First-principles data

[rVV10] monoclinic Hf2S7Se3Zr3 [Cm, No. 8]: cell volume V = 716.2 Å³, number of formula units Z = 2
[DFT (PBE)] YAu4Al8 [I4/mmm]: cell volume V (26 atoms) = 462.6 Å³, volume per atom = 17.79 Å³
[r²SCAN+rVV10] KCa4Hg2GaC16 [P3m1]: cell volume V (24 atoms) = 364.6 Å³
[r2SCAN meta-GGA] rhombohedral N2Ni3 [R-3c, No. 167]: cell volume V (hexagonal axes, 30 atoms) = 278.6 Å³, volume per atom = 9.288 Å³
[r²SCAN+rVV10] rhombohedral Au2HfS3 [R-3m, No. 166]: cell volume V (hexagonal axes, 18 atoms) = 362.0 Å³
[DFT (PBE)] rhombohedral CdMgSSe [R3m, No. 160]: cell volume V (hexagonal axes, 12 atoms) = 315.4 Å³
[DFT (PBEsol)] tetragonal GaN3ScY [I4mm, No. 107]: cell volume V (12 atoms) = 144.4 Å³
[PBEsol+D3(BJ)] NaBrF6 [R-3m]: cell volume V (hexagonal axes) = 355.2 Å³, number of atoms in the cell = 24, volume per atom = 14.80 Å³
[r2SCAN meta-GGA] orthorhombic Al5As4GaSb2 [Pmm2, No. 25]: cell volume V = 298.6 Å³, number of atoms in the cell = 12
[revPBE0] SnGe2SiSe4S4 [P2]: cell volume V = 342.0 Å³, number of atoms in the cell = 12
[r²SCAN+U] Cu3FeSc3RhO9 [P3m1]: cell volume V (Z = 1) = 207.1 Å³
[HISS] KInC2O6 [R-3]: cell volume V (hexagonal axes, 30 atoms) = 393.6 Å³, volume per atom = 13.12 Å³